Ca5N2S2 (C2/m) (at 600 K) was studied in DFT (r2SCAN), where its median heat-carrier MFP equals 12 nm, its median velocity of the phonons responsible for heat conduction equals 3.8 km/s and its median relaxation time of heat-carrying phonons equals 2.9 ps.

Within hybrid DFT (HSE06), T′-samarium cuprate (remark: 4f moments left out) is found to have a largest unsigned sphere-projected magnetic moment among copper sites of 0.66 μB.

Ni_Li in beta-NaFeO2-type lithium indium selenide was studied in r²SCAN+rVV10 with HSE06 band edges (remark: further charges may be stable), where its transition level ε(+/0) measured from the VBM equals 1.44 eV, its transition level ε(+/0) measured down from the CBM equals 1.21 eV, its transition level ε(0/-) measured from the VBM equals 2.62 eV and its transition level ε(0/-) measured down from the CBM equals 0.03 eV.

Within DFT (r2SCAN), the (011) surface of LiYW2O8 (P2/c) (ending in half a plane of Li2O2 over O, from the bulk band edges) is found to have a valence band maximum below the vacuum level of 7.99 eV.

PtCuAsO6 (C2/c) was studied in r²SCAN+U, where its average QTAIM atomic volume of Cu equals 9.3 Å3, its average QTAIM atomic volume of Pt equals 11.9 Å3, its average QTAIM atomic volume of As equals 5.9 Å3 and its average QTAIM atomic volume of O equals 11.1 Å3.

Within hybrid DFT (HSE06), lanthanum formate (R3m) is found to have a computed band gap of 6.12 eV.

Ag4Sr3Ge2 (C2/m) was studied in DFT (r2SCAN), where its spectral width of the hyperbolic regime equals 0.42 eV and its mean imaginary part of the interband dielectric function from 800 to 2500 nm equals 28.

KAg2IrCl6 (R-3) was studied in r²SCAN+rVV10 shifted to the HSE06 gap, where its n(E ⊥ c) at 589 nm equals 1.93 and its refractive index n_c at 589 nm equals 1.85.

Within hybrid DFT (HSE06), TaSrO2 (C2/m) is found to have a computed band gap of 0.00 eV.

Fe4BaO7 (P6_3/m) was studied in r²SCAN+U, where its energy above the ground-state hull equals 0.0 meV per atom and its mass density equals 4.91 g/cm³.

Ag2InAlS2Se2 (P1) was studied in DFT-PBEsol, where its v_t (polycrystal) equals 1.842 km/s and its Debye temperature from elastic wave velocities equals 214.9 K.

Within hybrid DFT (HSE06), AgHg3 (Cmmm) is found to have a lowest zone-center optical phonon frequency (negative if imaginary) of 28.24 cm⁻¹.

VAsO4 (P2_1/c) was studied in r²SCAN with spin–orbit coupling, where its V orbital magnetic moment (spin quantization axis along b) equals -0.040 μB.

Within hybrid DFT (HSE06), SnHg2Cl2 (R-3m) is found to have a computed band gap of 1.50 eV.

Sr2CN2I2 (C2/m) was studied in r²SCAN+rVV10, where its second-order elastic constant C46 equals 1.6 GPa.

HfCaKSbO6 (F-43m) was studied in DFT (r2SCAN), where its computed minimum direct energy gap equals 4.48 eV and its computed electronic band gap E_g with SOC included equals 4.48 eV.